Simulation summary

With r²SCAN, we obtain for ordered Sn$_{0.25}$Ge$_{0.75}$O$_{2}$ (space group Immm, orthorhombic) an electron density-of-states effective mass of 0.25 mₑ, a m*$_{DOS}$,h of 1.43 mₑ, a minimum energy separation to the next conduction band for states near the CBM of 3.05 eV, an electron effective mass in the lightest direction of 0.22 mₑ, an electron effective mass in the heaviest direction of 0.28 mₑ and an abs(E$_{c}$↑ − E$_{c}$↓) of 0.00 eV.
With r²SCAN, we obtain for ScBiTe$_{3}$ (space group R3m, rhombohedral) an electron density-of-states effective mass of 2.34 mₑ, a m*$_{DOS}$,h of 0.28 mₑ, an averaged hole mass from the r2SCAN meta-GGA of 0.29 mₑ, a minimum energy separation to the next conduction band for states near the CBM of 0.53 eV, an electron effective mass in the lightest direction of 0.79 mₑ and an electron effective mass in the heaviest direction of 0.99 mₑ.
Calculations on Zn$_{2}$CuLuTe$_{4}$ (space group R3m, rhombohedral) with r2SCAN+rVV10, without spin-orbit coupling, at 300 K yield an electron density-of-states effective mass of 1.58 mₑ and a m*$_{DOS}$,h of 0.75 mₑ.